Computed values

[DFT-PBE] Al5C3N (P63/mmc): magnetic moment per formula unit = 0.00 μB
[r²SCAN+D4] HgWTe2 (P-6m2): magnetic moment = 0.00 μB per formula unit
[DFT-r2SCAN] Zr4Co2Cd2In3 (P2/m): magnetic moment = 0.00 μB per formula unit
[DFT-r2SCAN] YHfCu2Ga2 (P-6m2): total magnetic moment per formula unit = 0.71 μB